Simulation summary

| Formula | Symmetry | Method | ΔE (RPA) for Se(s) loss [eV per Se atom] |
|---|---|---|---|
| LaSe2Tl | R-3m | the RPA on a reaction (on r2SCAN's orbitals) | 1.44 |